Calculated properties

According to the RPA on formation and cohesion (on r2SCAN's orbitals), intermetallic Ba$_3$Zn$_8$ (Immm) has a RPA cohesive energy of 1.49 eV atom⁻¹ and a formation energy E$_f$ at the RPA level of -0.192 eV atom⁻¹.